We ran PET-MAD-S 1.6 (machine-learned potential) on Bi3InS6 [Cmc21] and found that its cell volume is 1024 Å³ and its number of atoms in the cell is 40.

We ran HSE06 hybrid DFT on Sr₆PbO₈ [Fm3̄m, No. 225] and found that its unit cell volume (60 atoms) is 1058 Å³.

We ran PET-OMat-S (machine-learned potential) on ZrNbCu₂ [Amm2, No. 38] and found that its unit-cell volume is 130.5 Å³, its number of formula units Z is 2 and its volume per atom is 16.31 Å³.

We ran r2SCAN meta-GGA on Mn₃Al₂Si₄ [C2, No. 5] and found that its unit cell volume is 212.8 Å³ and its number of formula units Z is 2.

When Th₃B₂C₃ [P2/m, No. 10] is calculated with SevenNet-l3i5 (machine-learned potential), the unit cell volume is 129.4 Å³ and the number of formula units Z is 1.

We ran MS2 on zircon-type ScPO₄ and found that its unit cell volume is 251.8 Å³, its number of atoms in the cell is 24 and its volume per atom is 10.49 Å³.

We ran r2SCAN meta-GGA on Zn₂CuGaSe₄ [Pmm2, No. 25] and found that its unit cell volume is 179.7 Å³, its number of atoms in the cell is 8 and its volume per atom is 22.46 Å³.

When La₂Au₄Zn₂GaSn [C222, No. 21] is calculated with PET-MAD-S 1.6 (machine-learned potential) (remark: doubtful: it relaxed to a cell whose proportions differ from the given one's by over 8%), the unit cell volume is 429.2 Å³, the number of formula units Z is 2 and the volume per atom is 21.46 Å³.

When Ca₃SnPb₂Te₆ [C2/m, No. 12] is calculated with DFT-LDA, the unit cell volume (24 atoms) is 745.4 Å³ and the volume per atom is 31.06 Å³.

When HfCl₂ [R3m, No. 160] is calculated with HSE06+D3, the cell volume (hexagonal axes) is 179.3 Å³ and the number of formula units Z is 3.

When SrYAuSe₃ [Cmcm, No. 63] is calculated with DFT (PBEsol), the cell volume (Z = 4) is 586.0 Å³.

We ran B3LYP on HfAu₂ [I4/mmm, No. 139] and found that its cell volume (Z = 2) is 115.4 Å³ and its volume per atom is 19.24 Å³.

We ran PW91 on zinc blende CdS [F4̄3m, No. 216] and found that its volume of the conventional unit cell is 208.4 Å³ and its number of atoms in the cell is 8.

When Ag16Hg7TiSn8Se32 [Cm] is calculated with r2SCAN+rVV10, the unit cell volume (128 atoms) is 3498 Å³ and the volume per atom is 27.33 Å³.

We ran Stillinger-Weber (force field) on Cd3Hg2Se5 [R3m] and found that its unit cell volume (hexagonal axes) is 836.0 Å³ and its number of atoms in the cell is 30.

We ran MACE-MPA-0 (machine-learned potential) on Mg₂CdZnS₂O₂ [Pm, No. 6] and found that its unit cell volume (8 atoms) is 141.9 Å³ and its volume per atom is 17.73 Å³.

We ran r2SCAN meta-GGA on KMoO₂N [P4mm, No. 99] and found that its unit-cell volume (5 atoms) is 73.55 Å³.

When Hf₃Ru₄In [R3̄m, No. 166] is calculated with r2SCAN meta-GGA, the volume of the unit cell (hexagonal axes) is 399.8 Å³ and the number of atoms in the cell is 24.

We ran SevenNet-l3i5+D3(BJ) (machine-learned potential) on Lu₂Se₃ [P3̄m1, No. 164] and found that its unit cell volume (Z = 1) is 131.3 Å³ and its volume per atom is 26.27 Å³.

We ran r2SCAN+rVV10 on Au₂AgZn [P4/mmm, No. 123] and found that its unit cell volume (Z = 1) is 64.84 Å³ and its volume per atom is 16.21 Å³.

When W₃VCrN₅ [R3m, No. 160] is calculated with PET-OMat-S (machine-learned potential) (remark: not the ground state), the conventional cell volume (hexagonal axes, Z = 3) is 290.6 Å³ and the volume per atom is 9.687 Å³.

When Li4BiSc3S8 [R-3m] is calculated with r2SCAN meta-GGA, the unit cell volume (hexagonal axes) is 907.7 Å³, the number of formula units Z is 3 and the volume per atom is 18.91 Å³.

When SrBeSbH [P3m1, No. 156] is calculated with DFT (PBEsol), the volume of the unit cell is 73.56 Å³ and the number of formula units Z is 1.

When Cd2Si2P3Sb [C2] is calculated with DFT (PBEsol), the unit cell volume is 365.5 Å³ and the number of formula units Z is 2.

When LaCo₅Ga [P6₃/mmc, No. 194] is calculated with DFT (PBE), the unit cell volume is 401.8 Å³, the number of atoms in the cell is 28 and the volume per atom is 14.35 Å³.

When SrHCl [P4/nmm, No. 129] is calculated with r2SCAN meta-GGA, the unit-cell volume is 117.5 Å³ and the number of atoms in the cell is 6.

We ran r2SCAN meta-GGA on CrPd₂Zn [Fmmm, No. 69] and found that its conventional cell volume (Z = 4) is 231.1 Å³ and its volume per atom is 14.45 Å³.

When ordered Ga₀.₈Al₀.₂P [Imm2, No. 44] is calculated with DFT-LDA, the unit-cell volume (20 atoms) is 395.5 Å³ and the volume per atom is 19.77 Å³.

When La2Hf2O7 [C2/m] is calculated with r2SCAN meta-GGA, the volume of the unit cell is 397.2 Å³ and the number of atoms in the cell is 22.

When Li2MgGeO4 [Pmn21] is calculated with r2SCAN meta-GGA, the unit cell volume is 172.2 Å³, the number of atoms in the cell is 16 and the volume per atom is 10.76 Å³.

When scheelite HfGeO₄ is calculated with DFT (PBEsol), the volume of the conventional unit cell is 244.8 Å³, the number of atoms in the cell is 24 and the volume per atom is 10.20 Å³.

We ran HSE06 hybrid DFT on Y₂CSe [R3̄m, No. 166] and found that its volume of the conventional unit cell (hexagonal axes, 12 atoms) is 240.6 Å³ and its volume per atom is 20.05 Å³.